r²SCAN run on Ba₂La₂ZnW₂O₁₂ in R3̄ finished: maximum phonon frequency = 842 cm⁻¹, frequency of the highest longitudinal optical (LO) mode at the Γ point = 842 cm⁻¹, centroid of the phonon DOS = 311 cm⁻¹, Debye temp. (from avg. phonon frequency) = 596 K, largest phonon band gap = 49 cm⁻¹, zero-point energy = 57.8 meV/atom
r2SCAN shifted to the HSE06 gap run on Fr₄CaMg₃F₁₂ in R3̄m finished: direct optical absorption onset E_onset at 1 μm⁻¹ = 8.49 eV, calculated absorption threshold measured from the band-gap energy = 0.06 eV, direct optical absorption onset E_onset at 10 μm⁻¹ = 9.36 eV, linear absorption coefficient (direct transitions, 589 nm) = 0.00 per μm, photovoltaic efficiency limit of a 0.5 μm film from direct optical transitions = 0.0 %
r2SCAN+rVV10 run on Ba₃InS₄Cl in I4/mcm, calculated at 300 K finished: third-order anharmonic force in classically sampled thermal configurations as a percent of the harmonic force = 20, percentage share of four-phonon interactions in the scattering of heat-conducting phonons = 23, coherences' conductivity κC as a percentage of total lattice thermal conductivity = 32
r²SCAN run on Y2Co5B4 in Fmmm finished: largest atomic magnetic moment = 0.55 μ_B, saturation magnetic polarisation Js = 0.05 T, magnitude of the spin polarization at the Fermi level = 38 %, energy of the lowest non-ferromagnetic order relative to the ferromagnetic state = 20 meV per magnetic atom
r²SCAN run on Y₇ScO₁₂ in C2/c finished: net spin moment = 0.00 μB per atom
r²SCAN run on Cd₃Be₂S₄Se in R3m finished: lowest zone-center optical phonon frequency (negative if imaginary) = 22.06 cm⁻¹
r²SCAN run on ordered GaSe₀.₇₅S₁.₂₅ in P1, biaxial ε∥ = -2.4%, (001) plane finished: atomic volume = 23.7 Å^3/atom
SG4 run on NbSnPb in Cc finished: density of states within about 0.4 eV of the Fermi energy = 0.539 states/eV per atom, energy relative to the composition-weighted average of NbSn₂ and NbPb₂ in their Fddd forms = 8.277 meV/atom